DFT results

At the SevenNet-l3i5 (machine-learned potential) level, cubic Hf$_{3}$NbN$_{4}$ [Pm-3m, cubic] shows a cell volume of 91.90 Å³, a number of atoms in the cell of 8 and a volume per atom of 11.49 Å³.
At the PBE level, triclinic Tb$_{2}$Mn$_{14}$Ga$_{3}$C$_{2}$ [P-1, triclinic] shows a cell volume of 275.1 Å³ and a number of atoms in the cell of 21.
At the PBEsol level, rhombohedral LaPdAuZn [R3m, rhombohedral] shows a cell volume (hexagonal axes) of 248.6 Å³ and a number of atoms in the cell of 12.
At the r2SCAN level, Pb3CdSn2Te6 [Cmmm] shows a cell volume of 790.9 Å³ and a number of atoms in the cell of 24.
According to r2SCAN+rVV10, trigonal Na$_{2}$ReCl$_{6}$ [P-31m, trigonal] has a cell volume (9 atoms) of 226.9 Å³.
At the r2SCAN level, Sr2MgWO6 [I4/m] shows a cell volume of 247.2 Å³ and a number of formula units Z of 2.
According to optB88-vdW, L12 AgPt$_{3}$ [Pm-3m, cubic] has a cell volume of 64.68 Å³ and a number of atoms in the cell of 4.
At the HSE06 level, rhombohedral La$_{6}$WO$_{12}$ [R-3, rhombohedral] shows a cell volume (hexagonal axes, 57 atoms) of 907.4 Å³ and a volume per atom of 15.92 Å³.
According to PBEsol, delafossite YCuO2 [R-3m] has a cell volume (hexagonal axes, Z = 3) of 180.6 Å³.
At the HSE06 level, B2 nickel monoaluminide shows a cell volume (2 atoms) of 23.54 Å³.
At the N12 level, Ta4VRe6Si [Amm2] shows a cell volume (24 atoms) of 362.9 Å³.
According to r2SCAN+D3(BJ), PtPd2Te3Se3 [R3] has a cell volume (hexagonal axes, Z = 3) of 596.0 Å³.
According to PET-MAD-S 1.6 (machine-learned potential), triclinic RbBi$_{2}$Br$_{7}$ [P-1, triclinic] has a cell volume (20 atoms) of 733.0 Å³ and a volume per atom of 36.65 Å³.
At the WC level, tetragonal Cu$_{2}$InGaS$_{4}$ [I-4, tetragonal] shows a cell volume (16 atoms) of 318.2 Å³.
According to r2SCAN, tetragonal Li$_{2}$MgSbH [P4/mmm, tetragonal] has a cell volume (5 atoms) of 77.25 Å³.
At the MACE-MPA-0+D3(BJ) (machine-learned potential) level, t-zirconium dioxide shows a cell volume (6 atoms) of 69.18 Å³ and a volume per atom of 11.53 Å³.
According to r2SCAN, hexagonal Ti$_{2}$PdAl$_{3}$ [P6$_{3}$/mmc, hexagonal] has a cell volume (Z = 2) of 188.9 Å³.
According to MS-B86bl, orthorhombic SrCaAu$_{2}$P$_{2}$ [Imm2, orthorhombic] has a cell volume of 538.6 Å³ and a number of formula units Z of 4.
At the r2SCAN level, Ta3P5 [Cmcm] shows a cell volume of 605.4 Å³ and a number of formula units Z of 4.
According to r2SCAN, monoclinic Pd$_{8}$Zn$_{2}$In [C2/m, monoclinic] has a cell volume of 330.4 Å³ and a number of formula units Z of 2.
At the PBE level, RbAuSe [Cmcm] shows a cell volume of 426.8 Å³, a number of formula units Z of 4 and a volume per atom of 35.56 Å³.
At the SG4 level, hexagonal LaPt$_{4}$Ag [P-6m2, hexagonal] shows a cell volume of 111.1 Å³ and a number of atoms in the cell of 6.
According to r2SCAN, trigonal CdZn$_{5}$S$_{3}$Se$_{3}$ [P3m1, trigonal] has a cell volume of 264.8 Å³ and a number of atoms in the cell of 12.
According to PBEsol, trigonal PbZrNSb [P3m1, trigonal] has a cell volume of 95.30 Å³ and a number of formula units Z of 1.